* Fe<sub>2</sub>Mn [No. 69], +0.8% biaxial strain in the (001) plane: GGA-PBEsol density of states within about 0.2 eV of the Fermi level 1.187 states/eV per atom, mean Fermi velocity 3.023 10⁵ m/s, spin polarisation near the Fermi level 46.21 %, largest spin moment on one atom 2.076 μB, energy relative to the unstrained cell 1.979 meV/atom, mean in-plane stress, positive in tension 3.572 GPa
* P42/mnm CoGa3(111) on F-43m BN(111)B: r²SCAN+rVV10 (remark: this method failed a lab check: work of separation) work of separation 2.37 J/m²